{"compound": "Al2InGaPSb3", "space_group": "Amm2", "method": "r2SCAN", "unit-cell volume [Å³]": 453.3, "number of formula units Z": 2}
{"compound": "Mg2ZnO3", "space_group": "I4/mmm", "method": "r2SCAN", "conventional cell volume (Z = 2) [Å³]": 112.9, "volume per atom [Å³]": 9.410}
{"compound": "monoclinic ZrW2HfC4", "space_group": "C2/m, no. 12", "method": "r2SCAN", "conventional cell volume [Å³]": 182.1, "number of formula units Z": 2, "volume per atom [Å³]": 11.38}
{"compound": "rhombohedral La2MnFeO6", "space_group": "R-3, no. 148", "method": "r2SCAN", "cell volume (hexagonal axes, Z = 3) [Å³]": 352.8}
{"compound": "rhombohedral MgZrO3 (magnesium zirconate)", "space_group": "R-3, no. 148", "method": "LDA", "unit cell volume (hexagonal axes, Z = 6) [Å³]": 339.0}
{"compound": "TaRhP", "space_group": "Pnma", "method": "MACE-MPA-0 (machine-learned potential)", "unit-cell volume (12 atoms) [Å³]": 171.9, "volume per atom [Å³]": 14.32}
{"compound": "monoclinic NbPt2SeS2Te3", "space_group": "Cm, no. 8", "method": "rev-vdW-DF2", "cell volume [Å³]": 432.9, "number of atoms in the cell": 18, "volume per atom [Å³]": 24.05}
{"compound": "RbFeF3", "space_group": "P4/mmm", "method": "r2SCAN+rVV10", "unit cell volume (5 atoms) [Å³]": 71.30}
{"compound": "cubic Mn4P6ON12", "space_group": "I-43m, no. 217", "method": "r2SCAN", "volume of the unit cell (46 atoms) [Å³]": 540.0}
{"compound": "monoclinic Pd3Ag2AuO6", "space_group": "P2/m, no. 10", "method": "PBEsol", "unit-cell volume (Z = 1) [Å³]": 161.5}
{"compound": "FeB-type HfSi", "space_group": "Pnma", "method": "PET-OMAD-S (machine-learned potential)", "unit-cell volume [Å³]": 133.8, "number of atoms in the cell": 8, "volume per atom [Å³]": 16.73}
{"compound": "tetragonal Sr2NiPt3Si4", "space_group": "P-4m2, no. 115", "method": "PBEsol", "cell volume V (Z = 1) [Å³]": 175.6}
{"compound": "Ca3SiO", "space_group": "Imma", "method": "vdW-DF3-opt1", "unit cell volume [Å³]": 404.5, "number of formula units Z": 4, "volume per atom [Å³]": 20.22}
{"compound": "tetragonal SrCa4Mg", "space_group": "P4/mmm, no. 123", "method": "WC", "unit cell volume (6 atoms) [Å³]": 235.0, "volume per atom [Å³]": 39.17}
{"compound": "HfZrSi2", "space_group": "P21/m", "method": "SevenNet-0 (machine-learned potential)", "volume of the conventional unit cell [Å³]": 140.1, "number of formula units Z": 2}
{"compound": "trigonal InGaAs2", "space_group": "P3m1, no. 156", "method": "OFR2", "unit cell volume [Å³]": 303.0, "number of formula units Z": 3, "volume per atom [Å³]": 25.25}
{"compound": "tetragonal CdZnGe2As4", "space_group": "I-4, no. 82", "method": "HSE06", "unit cell volume (16 atoms) [Å³]": 384.5}
{"compound": "trigonal Ba23ZnSb8(BO3)8", "space_group": "P3m1, no. 156", "method": "HSEsol", "unit cell volume [Å³]": 1532, "number of atoms in the cell": 64, "volume per atom [Å³]": 23.94}
{"compound": "monoclinic Mo2As3", "space_group": "C2/m, no. 12", "method": "PET-OMat-S (machine-learned potential)", "unit-cell volume [Å³]": 352.3, "number of formula units Z": 4, "volume per atom [Å³]": 17.62}
{"compound": "tetragonal BaNi2Si2N", "space_group": "I4/mmm, no. 139", "method": "r2SCAN", "volume of the conventional unit cell [Å³]": 185.9, "number of formula units Z": 2}
{"compound": "cubic perovskite lanthanum scandate", "space_group": "Pm-3m, no. 221", "method": "PW91", "unit cell volume [Å³]": 67.20, "number of formula units Z": 1, "volume per atom [Å³]": 13.44}
{"compound": "Nb2W2O11", "space_group": "R-3m", "method": "rVV10", "unit cell volume (hexagonal axes, 45 atoms) [Å³]": 713.9}
{"compound": "hafnon (hafnium silicate)", "method": "r2SCAN+D3(BJ)", "volume of the conventional unit cell [Å³]": 257.1, "number of atoms in the cell": 24}
{"compound": "tetragonal Ba2ZrNbO6", "space_group": "P4/mmm, no. 123", "method": "MACE-MPA-0 (machine-learned potential)", "volume of the unit cell [Å³]": 148.7, "number of formula units Z": 1}